r2SCAN predicts that monoclinic WCu2Se5 (C2/m) has a unit cell volume of 799.7 Å³ and a number of atoms in the cell of 32. r2SCAN predicts that tetragonal Al4CuIr (I422) has a cell volume of 180.0 Å³ and a number of atoms in the cell of 12.